Calculated properties

At the v2-sregTM level, Al substituting for C (site 1 of 3) in GeSi12C3 (Cm) (1 in 6) shows a density of electronic states g(E) within roughly 0.4 eV on either side of the Fermi level of 0.136 states/eV per atom. At the r2SCAN meta-GGA level, tetragonal Sr4RhAu (P4/mmm) shows a ΔH_f of -0.38 eV atom⁻¹. According to r²SCAN+rVV10 with HSE06 band edges, P6422 TaSi2(10-10) on R-3m NaInS2(10-14) (remark: this method failed a lab check: a barrier's change between two metals on one substrate) has a barrier height Φ_Bn of 0.50 eV and a barrier height Φ_Bp of 2.30 eV. According to r²SCAN+rVV10, monoclinic Ba3In2As4 (C2/m) has a ΔH_f of -1.05 eV atom⁻¹. According to r²SCAN+rVV10, Ba2ZrTe4 (P21/m) has an electron effective mass in a direction tilted 3 degrees from the perpendicular to the ab plane of 0.74 mₑ, a conduction-band effective mass along b of 0.75 mₑ and an effective electron mass at 3° to the a direction of 2.2 mₑ. At the r²SCAN+rVV10 level, triclinic Ge4Se3S (P-1) shows a single-axis rms displacement u_rms (Ge, 298 K) of 0.122 Å, a single-axis rms displacement u_rms (Se, 298 K) of 0.114 Å and a single-axis rms displacement u_rms (S, 298 K) of 0.118 Å. According to r2SCAN meta-GGA, CrCd3Te4 (P-43m) (on the lattice of CrCu3Te4) has a density of electronic states g(E) within roughly 0.2 eV on either side of the Fermi level of 0.434 states/eV per atom, a spin polarisation near the Fermi level of 97.11 % and a maximum spin magnetic moment on a single atom of 3.646 μ_B. According to r2SCAN meta-GGA, orthorhombic nickel monosilicide (Pmmn) (300 K) (remark: metallic, and in good metals electrons carry most of the heat; the lattice part leaves out scattering by electrons, so may be too high) has an electronic contribution to the thermal conductivity at room temperature (Wiedemann–Franz law) of 76 W/(m·K), a lattice thermal conductivity κ_L of 15 W/(m·K), an isotope-pure lattice thermal conductivity (LTC) of 16 W/(m·K), a phonon thermal conductivity for a grain size of 100 nm of 10 W/(m·K), a thermal diffusivity of the lattice of 4.7 mm²/s, a heat capacity at constant volume (C_v) of 3.21 MJ/(m³ K) and a heat-capacity-weighted anharmonic linewidth (% of frequency) of 1.3.